AgCo3Ni2 in #187; BEEF-vdW (remark: another spin order may be lower); magnetic moment: 6.25 μB per formula unit
Re3Se5Te3W in #156; optB88-vdW (remark: another spin order may be lower); net magnetic moment: 1.13 μB/formula unit
Ba2TeS in R-3m; r2SCAN+rVV10; magnetic moment per formula unit: 0.00 μB
Cs6Fe2O5 in #12; PBE+U; net magnetic moment: 0.00 μB per formula unit